Calculated properties

| formula | space group | method | ε∞ (r2SCAN) |
|---|---|---|---|
| CdSc₂O₄ | #62 | r²SCAN | 4.48 |
| CuAl₅S₈ | #111 | r²SCAN | 5.00 |